According to HSE06 hybrid DFT, Cr₂Pt₃ [I4/mmm, tetragonal] (remark: doubtful: it relaxed to a cell whose proportions differ from the given one's by over 8%) has a unit cell volume of 149.9 Å³ and a number of atoms in the cell of 10.

At the DFT (PBEsol) level, Pu₄S₃OF₄ [I4̄2m, tetragonal] shows a volume of the conventional unit cell of 438.8 Å³ and a number of formula units Z of 2.

According to vdW-DF-cx, K2ScInO4 [P2/m] has a conventional cell volume of 112.7 Å³ and a number of atoms in the cell of 8.

According to r2SCAN meta-GGA, Mg₂In₄Ga [P1, triclinic] has a conventional cell volume (Z = 2) of 323.7 Å³.

According to DFT-LDA, Ag₃Pd₅ [Imm2, orthorhombic] has a volume of the unit cell (16 atoms) of 236.8 Å³ and a volume per atom of 14.80 Å³.

At the PET-OMat-S (machine-learned potential) level, murashkoite (FeP) shows a conventional cell volume of 90.56 Å³ and a number of formula units Z of 4.

At the PBE+D3 level, SnZn₅S₆ [P3m1, trigonal] shows a unit cell volume of 255.6 Å³ and a number of formula units Z of 1.

At the r2SCANh level, ZnAlAsTe [Pmn21] shows a volume of the conventional unit cell of 203.4 Å³ and a number of formula units Z of 2.